Calculated properties

ordered GeTe0.75Se0.25 (space group P2/c, No. 13), (010)-oriented surface by HSE06, as a correction to r2SCAN+rVV10 (remark: about 0.4 eV less on a face of like energy; the crystal distorts in a learned potential) → surface ionisation energy by HSE06 4.58 eV, surface electron affinity by HSE06 at the most stable face 3.99 eV
TlK2Rb3Br6 (space group C2/m, No. 12) by r2SCAN+rVV10 → volume 37.6 Å³ per atom